Calculated properties

ScNbP₂ in R3̄m (on the lattice of ScZrP2) was studied in PBEsol+DMFT, where its largest lasting moment of a d shell in the paramagnet equals 0.177 μB, its largest instantaneous moment of a d shell equals 1.764 μB and its mass enhancement of the quasiparticles equals 1.123.
Within PBEsol+DMFT, Zr2Mo2CrC5 in R3m (+2% uniaxial strain along [0001], other dimensions held) is found to have a largest lasting moment of a d shell in the paramagnet of 1.690 μB and a largest instantaneous moment of a d shell of 2.438 μB.